At the r2SCAN level, In3Se4 (space group C2/m) shows a unit cell volume of 369.1 Å³, a number of atoms in the cell of 14 and a volume per atom of 26.36 Å³. According to PBEsol, LaRhAsF (space group P4/nmm) has a unit cell volume of 138.2 Å³ and a number of atoms in the cell of 8. According to r2SCAN, Li2MnZrS4 (space group P2/m) has a unit cell volume (Z = 1) of 142.9 Å³ and a volume per atom of 17.86 Å³. According to WC, In2B2PSbAs2 (space group Pm) has a unit cell volume (Z = 1) of 167.7 Å³ and a volume per atom of 20.96 Å³. According to r2SCAN, PtRhCu2 (space group Fm-3m) has a unit cell volume of 212.1 Å³, a number of formula units Z of 4 and a volume per atom of 13.25 Å³. According to PET-OMAD-S (machine-learned potential), PdSb2 (space group Pnnm) has a unit cell volume of 140.3 Å³ and a number of atoms in the cell of 6. According to r²SCAN+rVV10, K2AgAlAs2 (space group Ibam) has a unit cell volume of 592.6 Å³ and a number of formula units Z of 4. According to PBEsol, NiCuAl2 (space group R3m) has a unit cell volume (hexagonal axes, Z = 3) of 156.7 Å³. According to PBEsol, Co2TlSe2 (space group I4/mmm) has a unit cell volume (10 atoms) of 188.2 Å³ and a volume per atom of 18.82 Å³. According to PBEsol, Pb2ZrTiO6 (space group P4/mmm) has a unit cell volume (10 atoms) of 131.4 Å³. At the GFN1-xTB (tight binding) level, InGaN2 (space group P63mc) shows a unit cell volume of 111.5 Å³, a number of formula units Z of 2 and a volume per atom of 13.94 Å³. At the MACE-MPA-0 (machine-learned potential) level, Pb4Se3S (space group Pm-3m) shows a unit cell volume of 236.4 Å³ and a number of formula units Z of 1. According to HSE06, TiGaCl6 (space group R-3) has a unit cell volume (hexagonal axes, 24 atoms) of 542.4 Å³. According to r²SCAN+rVV10, β-TeO2 has a unit cell volume (24 atoms) of 366.7 Å³. According to r²SCAN+rVV10, Ga2HfF6 (space group P-3m1) has a unit cell volume of 163.5 Å³ and a number of atoms in the cell of 9. According to MACE-MPA-0 (machine-learned potential), Mn2FePtCo2 (space group P4mm) has a unit cell volume (Z = 1) of 77.16 Å³ and a volume per atom of 12.86 Å³.